Crystal; Symmetry; System; Functional; Remark; Result
tetragonal Al₃Co₃Ti₂; P4mm, No. 99; -; DFT (LDA); doubtful: it includes the strain energy of another functional's geometry; formation energy -0.45 eV/atom
LaMg₃(100)/AgInO₂(01-12) interface; -; -; r2SCAN+rVV10 with HSE06 band edges; this method failed a lab check: a barrier's change between two metals on one substrate; "electron Schottky barrier -0.293 eV; hole Schottky barrier 1.91 eV"
tetragonal BaTiO₃(110)/LaTaO₄(100); -; -; r2SCAN+rVV10 with HSE06 band edges; -; "band offset VBM(BaTiO₃) − VBM(LaTaO₄) 0.358 eV; band offset CBM(BaTiO₃) − CBM(LaTaO₄) -1.36 eV"
orthorhombic AuSc₄C₂; Cmcm, No. 63; -; DFT-r2SCAN; -; "scandium 3d occupation number per atom 1.7; gold 5d occupation number per atom 9.6; mean energy of the filled gold 5d states measured from the Fermi level -5.23 eV; carbon 2p occupation number per atom 3.5; mean energy of the filled carbon 2p states measured from the Fermi level -1.94 eV"
monoclinic SnCa₅S₆; C2/m, No. 12; at 300 K; DFT-r2SCAN; -; "a-axis lattice thermal conductivity 4.6 W/mK; κL,b 4.5 W/mK; c-axis lattice thermal conductivity 4.6 W/mK"
hexagonal V₅Ge; P-62m, No. 189; -; DFT-PBEsol; -; density of electronic states g(E) within roughly 0.2 eV on either side of the Fermi level 1.135 states/eV per atom
triclinic InSr₂NaI₂Br₄; P1, No. 1; at 0.5 GPa; DFT-r2SCAN; -; "lowest zone-center optical phonon frequency (negative if imaginary) 27.14 1/cm; one-third of the trace of the high-frequency dielectric tensor 3.317; directionally averaged long-wavelength refractive index 1.821"
a-Zr₁₆.₅Ta₆.₃Ti₅.₆Al₄.₆O₆₆.₉; -; -; r2SCAN+rVV10; a learned potential made the glass; "glass-limit thermal conductivity at room temperature from Cahill's formula 1.1 W/mK; high-T Cahill-Watson-Pohl minimum thermal conductivity 1.2 W/mK; vL 5.65 km s⁻¹; vT 2.97 km s⁻¹"
tetragonal YC₂; I4/mmm, No. 139; +2% biaxial strain in the (001) plane; SOGGA; -; lowest zone-center optical phonon frequency (negative if imaginary) 312.7 1/cm
tetragonal AgMg₂EuSi; I4mm, No. 107; -; SevenNet-0 (machine-learned potential); -; "G_VRH 18.13 GPa; E_Hill 48.13 GPa; stiffness matrix element C11 64.91 GPa; stiffness matrix element C12 31.78 GPa; stiffness matrix element C13 36.91 GPa; stiffness matrix element C33 82.29 GPa"
orthorhombic Cu₂Pt₂La₃Si₄; Immm, No. 71; -; DFT-r2SCAN; -; ρλ product along the least favorable axis 25.3 ×10⁻¹⁶ Ω m²
CuMgP2O7; P-1; -; r2SCAN shifted to the HSE06 gap; -; "n(589 nm) at 32° from c 1.61; refractive index at 589 nm in a direction 47° from the a axis 1.73; refractive index at 589 nm for light polarized at 17° to b 1.74"
hexagonal Cu₃Ni₂Pt; P-6m2, No. 187; -; SevenNet-0 (machine-learned potential); -; formation energy 0.00 eV/atom
trigonal InCr₈Ta₃; P3m1, No. 156; -; DFT-r2SCAN; -; bulk modulus B 239 GPa
orthorhombic Y₂CaSe₄; Imma, No. 74; -; r2SCAN+rVV10 and r2SCAN; -; average longitudinal optical (LO) phonon energy 30 meV
orthorhombic Pb₂MgSeTe₂; Immm, No. 71; -; SevenNet-0 (machine-learned potential); -; V/N 30.8 A^3/atom
monoclinic Rb₂NaCoC₆N₆; P2₁/c, No. 14; -; DFT-r2SCAN; -; electron effective mass m* 30.00 m_0
monoclinic Sr₆Se₅S; C2/m, No. 12; conduction-band electrons; HSE06+SOC; -; "peak τ-scaled power factor σS²/τ at room temperature 10 ×10¹⁰ W/(m K² s); peak τ-scaled power factor σS²/τ at 600 K 28 ×10¹⁰ W/(m K² s); peak τ-scaled power factor σS²/τ at 900 K 47 ×10¹⁰ W/(m K² s)"
Cs3K2AuSb2; R-3m; -; r2SCAN+rVV10; -; energy offset between the first and second valence bands 0.00 eV
PbRe2O6; R-3m; -; r2SCAN+rVV10; -; "crystallographic density Dx 9.70 g/cm³; energy above the lowest-energy combination of other phases 10 meV/atom; E_coh per atom 5.68 eV/atom; DOS(EF) 0.25 per eV per atom"
monoclinic NbLuO₄; P2/c, No. 13; conduction-band electrons; r2SCAN+SOC; -; "peak τ-scaled power factor σS²/τ at room temperature 11 ×10¹⁰ W/(m K² s); peak τ-scaled power factor σS²/τ at 600 K 20 ×10¹⁰ W/(m K² s); peak τ-scaled power factor σS²/τ at 900 K 24 ×10¹⁰ W/(m K² s)"
V5W7; C2/m; -; DFT-r2SCAN; -; bulk modulus B 265 GPa
tetragonal Mo₂BiAgO₈; I-4, No. 82; -; DFT-r2SCAN; signs depend on the cell's orientation; "ionic contribution to the Pockels coefficient r51 6.39 pm/V; ionic contribution to the Pockels coefficient r63 -5.38 pm/V; ionic contribution to the Pockels coefficient r41 -3.94 pm/V; ionic contribution to the Pockels coefficient r13 2.57 pm/V"
hexagonal AgRbS; P6₃/mmc, No. 194; -; DFT-HSE06; -; theoretical smallest direct gap 1.343 eV
Ba2Y(CO3)2F3; Pbcn; at 300 K; DFT-r2SCAN; -; "50% thermal conductivity accumulation frequency at 100 nm grain size 48 1/cm; 90% thermal conductivity accumulation frequency at 100 nm grain size 112 1/cm"
KAgMoBr6; C2/c; -; r2SCAN+U+rVV10 shifted to the HSE06 gap; -; "static index of refraction (electronic only) 2.30; optical permittivity ε_opt 5.27; real part of the complex refractive index at 589 nm 1.89; long-wavelength birefringence 0.518; Δn at 589 nm 0.436; threshold energy for direct absorption of 1 per micrometer 0.73 eV"
PtTe2 on WS2; -; -; r2SCAN+rVV10; -; "interlayer adhesion energy 15.9 meV/Å²; van der Waals gap 3.60 Å; interface dipole potential step -0.0335 eV"
orthorhombic AlScN₂; Pmc2₁, No. 26; (1 0 0)-oriented surface, outermost layer AlN, subsurface ScN and, on the other side, outermost layer ScN, subsurface AlN; DFT-r2SCAN; -; "surface energy averaged over both terminations 1.82 J/m^2; surface LUMO depth below the bulk conduction band minimum 1.58 eV; directionally averaged mean tensile surface stress f 0.4 N/m"
hexagonal Ni₆LaGe₄; P-6m2, No. 187; -; DFT-r2SCAN; -; bulk modulus B 155 GPa
orthorhombic Zr₂NbC; Cmcm, No. 63; -; DFT-PBEsol; -; lowest zone-center optical phonon frequency (negative if imaginary) 52.54 1/cm
Sr3ScCrO6; R-3c; -; DFT-HSE06; -; "optical permittivity ε_opt 3.84; RI 1.96; optical anisotropy Δn 0.134; below-bandgap Fresnel reflectance 0.105; electronic polarisability 17.2 Å³ per formula unit"
orthorhombic Sn₂TiCuSe₅; Cmc2₁, No. 36; -; r2SCAN+rVV10; -; V/N 23.2 A^3/atom